Calculated properties

crystal	symmetry	case	functional	remark	result
HfZrPt2Pd4	P4/mmm	-1.6% biaxial strain in the (110) plane	AM05	doubtful: the average over energy may be far from the value at the Fermi level itself, and can even change the other way	electronic DOS in a window of about ±0.2 eV centered on the Fermi energy 0.264 states/eV per atom
SrSO4	P21/c	at 600 K	r²SCAN	-	intragrain lattice thermal conductivity along c for a grain size of 100 nm 1.1 W m⁻¹ K⁻¹
Sc<sub>2</sub>Pd	Fd-3m	-	r2SCAN+rVV10	-	volume per atom 19.9 Å³ per atom
Si<sub>0.16</sub>Sb<sub>0.08</sub>Se<sub>0.76</sub> glass	-	-	r2SCAN+D3	a learned potential made the glass; the network and its density may be an artifact of the potential	ΔE<sub>f</sub> -0.199 eV per atom
GdPd<sub>2</sub>Si<sub>2</sub>	I4/mmm	ε_[001] = -1.5%, uniaxial	CHGNet 0.3.0 (machine-learned potential)	-	volume per atom 17.4 Å³ per atom
silicon calcium oxynitride glass (Ca/(Si+Ca) = 0.13, N/(N+O) = 0.66)	-	-	r2SCAN+rVV10	a learned potential made the glass	electronic dielectric constant 3.43; ε(0) 7.84
crystalline Hf<sub>3</sub>ZrN<sub>4</sub>–HfO<sub>2</sub> interface, interfacial oxygen 7 nm⁻²	-	-	r²SCAN	a learned potential made the glass; this method failed its lab check	effective work function 4.205 eV
GaScB<sub>2</sub>N<sub>4</sub>	I-4m2	-	GGA-PBEsol	-	volume per atom 9.6 Å³ per atom
Na<sub>2</sub>AuAs	Cmcm	p-type transport	HSE06 + SOC	-	Seebeck coefficient (1e+18 cm⁻³ doping, 300 K) 554 μV/K; Seebeck coefficient (1e+19 cm⁻³ doping, 300 K) 357 μV/K; Seebeck coefficient (1e+20 cm⁻³ doping, 300 K) 171 μV/K; Seebeck coefficient (1e+21 cm⁻³ doping, 300 K) 35 μV/K
Ba<sub>3</sub>P<sub>4</sub>	Fdd2	p-type transport	r2SCAN + SOC	The undoped crystal's own electrons and holes change the coefficient by 10 μV/K or more up to 10¹⁸ per cm³ at 600 K and up to 10¹⁹ at 900 K, and the second set's often at heavier doping and lower temperature too. Those values, of which some even have their sign reversed, hang on the gap, and on giving electrons and holes the same relaxation time. r2SCAN usually makes a gap too narrow. HSE06 gives these bands a gap of 1.09 eV	peak relaxation-time-normalized power factor at 600 K 16 ×10¹⁰ W/(m K² s); peak relaxation-time-normalized power factor at 900 K 22 ×10¹⁰ W/(m K² s)
LaPd<sub>2</sub>Cu<sub>3</sub>	P6/mmm	-	r²SCAN	-	Bader partial charge averaged over La sites 1.57 e; Bader partial charge averaged over Pd sites -0.61 e; Bader partial charge averaged over Cu sites -0.11 e
Mg<sub>3</sub>CdO<sub>4</sub>	P4/nmm	-	SevenNet-0 (machine-learned potential)	-	lowest zone-centre optic mode frequency (negative when imaginary) 60.59 1/cm
Hf<sub>2</sub>NbPt	Fm-3m	-	MACE-MPA-0 (machine-learned potential)	-	lowest zone-centre optic mode frequency (negative when imaginary) 100.4 1/cm
amorphous Hf60La40 oxide	-	-	r2SCAN+rVV10	a learned potential made the glass; this method failed its lab check; its conductivities tend to be low	κ<sub>AF</sub> at 100 K 0.401 W m⁻¹ K⁻¹; κ<sub>AF</sub> at 150 K 0.537 W m⁻¹ K⁻¹; κ<sub>AF</sub> at 200 K 0.636 W m⁻¹ K⁻¹; κ<sub>AF</sub> at 250 K 0.704 W m⁻¹ K⁻¹; κ<sub>AF</sub> at 400 K 0.809 W m⁻¹ K⁻¹; κ<sub>AF</sub> at 500 K 0.840 W m⁻¹ K⁻¹
Cu<sub>2</sub>InF<sub>6</sub>	P-1	-	r2SCAN+U	-	net magnetic moment μ 0.11 μB per atom
C<sub>4</sub>H<sub>3</sub>Cl<sub>2</sub>NS	P2<sub>1</sub>/c	-	r2SCAN+rVV10	-	principal EFG component V<sub>zz</sub> at the N site -8.19 ×10²¹ V/m²; asymmetry parameter η of the N EFG tensor 0.02; N quadrupolar coupling constant C<sub>Q</sub> (absolute value) 4.05 MHz; highest N NQR frequency 3.05 MHz; principal EFG component V<sub>zz</sub> at the S site 16.2 ×10²¹ V/m²; asymmetry parameter η of the S EFG tensor 0.58